Within r²SCAN+D3(BJ)-ATM+SOC, Ta2MoS5Se (space group Cm) (+4.5% shear strain between [100] and [010]) is found to have a N(E) within ~0.2 eV of E$_F$ of 0.582 states/eV per atom.
Au$_2$HfBr$_6$ (space group C2/c) was studied in r²SCAN+rVV10, where its volume per atom equals 31 Å³ per atom.
ScFe4B (space group P6/mmm) was studied in r2SCAN meta-GGA, where its CIE 1976 lightness equals 80, its colour parameter a* equals 1, its b* coordinate in CIELAB colour space equals 4 and its CIELAB chroma C* equals 4.
Cu2O3 (space group R-3c) was studied in r2SCAN meta-GGA, where its vibrational Helmholtz free energy at 50 K equals 68 meV per atom, its vibrational Helmholtz free energy at 100 K equals 67 meV per atom, its vibrational Helmholtz free energy at 200 K equals 61 meV per atom, its vibrational Helmholtz free energy at 298 K equals 48 meV per atom, its vibrational Helmholtz free energy at 600 K equals -29 meV per atom and its vibrational Helmholtz free energy at 1000 K equals -187 meV per atom.